DFT results

Compound, Space group, Method, Remark, Energy of the first plasmon for the polarisation of highest conductivity or averaged over polarisations [eV]
Hg8Bi, I4/mmm, "r²SCAN+rVV10, for the best-conducting or the mean polarisation", above a zero of ε1 at 0.70 eV that is too damped to count, 9.14
Nb2Co3Si, P63/mmc, "r²SCAN, for the best-conducting or the mean polarisation", above a zero of ε1 at 1.48 eV that is too damped to count, 21.85
Se2 Sn3 Ta1, P6_3/mmc, "r²SCAN, for the best-conducting or the mean polarisation", above a zero of ε1 at 4.31 eV that is too damped to count, 16.67
Co2VAl, Fm-3m, "r²SCAN, for the best-conducting or the mean polarisation", above a zero of ε1 at 0.41 eV that is too damped to count, 17.49
Sc5SbSe4, Immm, "r²SCAN+rVV10, for the best-conducting or the mean polarisation", above a zero of ε1 at 1.86 eV that is too damped to count, 17.85
S3 Sn2, R-3m, "r²SCAN, for the best-conducting or the mean polarisation", -, 1.55